Computed values

Compound & Symmetry & Theory & Result \\
\hline
orthorhombic LaRhCu$_4$ intermetallic & Cmmm & r2SCAN & Cu 3d PDOS per atom integrated over occupied states 9.7; copper 3d band centre (filled states only, Fermi level at zero) -3.17 eV \\
Sc8Cu2Zn & C2/m & r2SCAN & Sc 3d PDOS per atom integrated over occupied states 1.9; scandium 3d band centre (filled states only, Fermi level at zero) -1.12 eV; Cu 3d PDOS per atom integrated over occupied states 9.7; copper 3d band centre (filled states only, Fermi level at zero) -3.31 eV; Zn 3d PDOS per atom integrated over occupied states 9.9; zinc 3d band centre (filled states only, Fermi level at zero) -7.22 eV \\
monoclinic potassium uranium zirconium selenide K$_2$U$_2$ZrSe$_6$ & C2/m & r2SCAN+rVV10 & K 3p PDOS per atom integrated over occupied states 6.0; potassium 3p band centre (filled states only, Fermi level at zero) -15.01 eV; U 6d PDOS per atom integrated over occupied states 2.1; U 5f PDOS per atom integrated over occupied states 3.1; uranium 5f band centre (filled states only, Fermi level at zero) -0.70 eV; Zr 4d PDOS per atom integrated over occupied states 2.7 \\
monoclinic mercury indium gallium chloride HgInGaCl$_4$ & C2/m & r2SCAN+rVV10 & Hg 5d PDOS per atom integrated over occupied states 10; occupied Hg 5d band center relative to the valence band maximum -5.03 eV; In 5s PDOS per atom integrated over occupied states 1.9; occupied In 5s band center relative to the valence band maximum -2.37 eV; In 5p PDOS per atom integrated over occupied states 0.9; Ga 4s PDOS per atom integrated over occupied states 0.9 \\
Ni2MnS6 & C2/m & r2SCAN+rVV10 & Ni 3d PDOS per atom integrated over occupied states 8.4; occupied Ni 3d band center relative to the valence band maximum -3.35 eV; Mn 3d PDOS per atom integrated over occupied states 5.3; occupied Mn 3d band center relative to the valence band maximum -3.65 eV; S 3p PDOS per atom integrated over occupied states 4.5; occupied S 3p band center relative to the valence band maximum -3.57 eV \\
orthorhombic Mn$_2$CoIn intermetallic & Imm2 & r2SCAN & In 5p PDOS per atom integrated over occupied states 2.9; indium 5p band centre (filled states only, Fermi level at zero) -3.48 eV \\
tetragonal ScZrRuGa intermetallic & P4mm & r2SCAN & Ga 4s PDOS per atom integrated over occupied states 1.2; gallium 4s band centre (filled states only, Fermi level at zero) -6.90 eV; Ga 4p PDOS per atom integrated over occupied states 2.4; gallium 4p band centre (filled states only, Fermi level at zero) -2.72 eV \\
triclinic GaNpO$_4$(OH)$_2$ & P-1 & r2SCAN & Np 5f PDOS per atom integrated over occupied states 3.5; occupied Np 5f band center relative to the valence band maximum -2.22 eV; O 2p PDOS per atom integrated over occupied states 4.6; occupied O 2p band center relative to the valence band maximum -2.71 eV; H 1s PDOS per atom integrated over occupied states 0.3; occupied H 1s band center relative to the valence band maximum -5.76 eV \\